We ran r2SCAN+U on NaFe(SeO4)2 in C2/m and found that its conventional cell volume (Z = 2) is 320.6 Å³.

We ran EAM (force field) on CoMo₂W₂ in #1 and found that its volume of the conventional unit cell is 76.29 Å³ and its number of atoms in the cell is 5.

When GaScBN3 in P3m1 is calculated with r²SCAN, the cell volume V (6 atoms) is 63.32 Å³.

When CaWO4 in I41/a is calculated with GGA-PBE, the unit cell volume is 325.5 Å³ and the number of formula units Z is 4.

We ran HSE06+D3(BJ) on SiP in P63/mmc and found that its unit cell volume is 57.36 Å³, its number of formula units Z is 2 and its volume per atom is 14.34 Å³.

We ran HSE on Li2CdGeS2Te2 in Fmm2 and found that its volume of the unit cell (32 atoms) is 825.4 Å³.

When NbSi₂ in #191 is calculated with PBE+rVV10L, the cell volume V (Z = 1) is 44.64 Å³.

We ran HSE on PtRu₃Y₂ in #166 and found that its unit cell volume (hexagonal axes, Z = 3) is 318.5 Å³ and its volume per atom is 17.69 Å³.